Simulation summary

Formula; Space group; Theory; Result
C16H12N8S2; P-1, triclinic; r²SCAN+rVV10; "3p-projected electron count per S site in the occupied bands 3.8; centroid of the occupied S 3p PDOS (E_VBM = 0) -4.05 eV"
Ba2LaZn2TaO8; P4/mmm, tetragonal; r²SCAN; "5p-projected electron count per Ba site in the occupied bands 5.9; centroid of the occupied Ba 5p PDOS (E_VBM = 0) -12.50 eV; 5d-projected electron count per La site in the occupied bands 1.2; centroid of the occupied La 5d PDOS (E_VBM = 0) -3.55 eV; 4f-projected electron count per La site in the occupied bands 0.2; centroid of the occupied La 4f PDOS (E_VBM = 0) -2.40 eV"
La3Rh2Ir7; R-3m, rhombohedral; r²SCAN; "5d-projected electron count per Ir site in the occupied bands 7.9; occupied Ir 5d band center relative to the Fermi level -2.86 eV"
EuNbO4; C2/c; r²SCAN; "5d-projected electron count per Eu site in the occupied bands 1.1; centroid of the occupied Eu 5d PDOS (E_VBM = 0) -3.20 eV; 4f-projected electron count per Eu site in the occupied bands 6.2; centroid of the occupied Eu 4f PDOS (E_VBM = 0) -0.92 eV; 4d-projected electron count per Nb site in the occupied bands 2.6; centroid of the occupied Nb 4d PDOS (E_VBM = 0) -3.70 eV"